Crystal; Space group; experiment; Method; Result
O7 Re1 Y3; C222_1; -; r2SCAN meta-GGA; "largest on-site spin moment (sphere-integrated) 0.83 μB; average spin splitting within 1 eV below the valence band maximum 0.012 eV; average spin splitting in the lowest 1 eV of unoccupied states 0.003 eV; energy by which the best altermagnetic configuration is favored over the best non-altermagnetic one 1.5 meV per magnetic atom"
Al2 Cr1; Cmcm; -; r2SCAN meta-GGA; largest on-site spin moment (sphere-integrated) 2.29 μB
Fe1 Gd1 O3 Rb1; P2_1/m; -; r2SCAN+U; "largest on-site spin moment (sphere-integrated) 6.84 μB; energy by which the best altermagnetic configuration is favored over the best non-altermagnetic one -13 meV per magnetic atom"
Tl2NpTe2O8; P-1; -; r2SCAN+U; largest on-site spin moment (sphere-integrated) 0.83 μB
Co2 Mg11; I-43m; -; r2SCAN meta-GGA; "largest on-site spin moment (sphere-integrated) 1.63 μB; average spin splitting within 1 eV below the valence band maximum 0.080 eV; average spin splitting in the lowest 1 eV of unoccupied states 0.065 eV; highest degree of spin polarisation of an electric current 43 %; energy by which the best altermagnetic configuration is favored over the best non-altermagnetic one 12 meV per magnetic atom"
Gd1 Ge2 Ni1; Cmcm; -; r2SCAN meta-GGA; largest on-site spin moment (sphere-integrated) 7.09 μB
Au1 Cr1 Rh2; P4/mmm; -; r2SCAN meta-GGA; largest on-site spin moment (sphere-integrated) 2.58 μB
Fe2 Si1 W1; P4/mmm; -; r2SCAN meta-GGA; largest on-site spin moment (sphere-integrated) 2.07 μB
Br2 Cl2 Cu1 Fe1; P1; -; r2SCAN+U+rVV10; largest on-site spin moment (sphere-integrated) 3.79 μB
Cu1 Gd1 Ra1 S3; Cmcm; -; r2SCAN meta-GGA; "largest on-site spin moment (sphere-integrated) 6.95 μB; energy by which the best altermagnetic configuration is favored over the best non-altermagnetic one -0.5 meV per magnetic atom"
Cr1 O4 P1; Imma; Cr1 O4 P1 (β, CrVO4 type, Cmcm): ordered moment = 2.5 μB (for Cr, neutron diffraction); r2SCAN+U; "largest on-site spin moment (sphere-integrated) 2.44 μB; energy by which the best altermagnetic configuration is favored over the best non-altermagnetic one -2.6 meV per magnetic atom"
Cl3 O1 W1; P4_2/mnm; -; r2SCAN+U+rVV10; "largest on-site spin moment (sphere-integrated) 0.40 μB; average spin splitting within 1 eV below the valence band maximum 0.008 eV; average spin splitting in the lowest 1 eV of unoccupied states 0.002 eV; energy by which the best altermagnetic configuration is favored over the best non-altermagnetic one 0.3 meV per magnetic atom"
Cs1 Fe1 I4; P2_1/c; -; r2SCAN+U+rVV10; "largest on-site spin moment (sphere-integrated) 3.82 μB; energy by which the best altermagnetic configuration is favored over the best non-altermagnetic one -7.8 meV per magnetic atom"
Ac1 Np2 O9 Rb3; P-3m1; -; r2SCAN+U; largest on-site spin moment (sphere-integrated) 1.08 μB
Co2CuGe; I4/mmm; -; r2SCAN meta-GGA; largest on-site spin moment (sphere-integrated) 1.17 μB
Bi2PdF8; C2/m; -; r2SCAN+rVV10; largest on-site spin moment (sphere-integrated) 1.43 μB
Ce2 Fe2 O5 S2; I4/mmm; -; r2SCAN meta-GGA; largest on-site spin moment (sphere-integrated) 3.48 μB
Cr1 La2 N3; C2/c; -; r2SCAN meta-GGA; "largest on-site spin moment (sphere-integrated) 1.78 μB; energy by which the best altermagnetic configuration is favored over the best non-altermagnetic one -82 meV per magnetic atom"
C2 Ca2 Mn2 N1; C2/m; -; r2SCAN meta-GGA; largest on-site spin moment (sphere-integrated) 1.77 μB
Ce1 Fe1 Si2; P-1; -; r2SCAN meta-GGA; largest on-site spin moment (sphere-integrated) 1.34 μB
Sc2MnCu3; P63/mmc; -; r2SCAN meta-GGA; "largest on-site spin moment (sphere-integrated) 3.55 μB; energy by which the best altermagnetic configuration is favored over the best non-altermagnetic one -109 meV per magnetic atom"
Br2 Pu1 S2; C2/m; -; r2SCAN+rVV10; largest on-site spin moment (sphere-integrated) 4.15 μB
Al4 Gd1 Ni1; Cmcm; -; r2SCAN meta-GGA; largest on-site spin moment (sphere-integrated) 7.13 μB
Cr1 O6 Sn1 Zr1; P4_2nm; -; r2SCAN+U; "largest on-site spin moment (sphere-integrated) 1.76 μB; energy by which the best altermagnetic configuration is favored over the best non-altermagnetic one -3.5 meV per magnetic atom"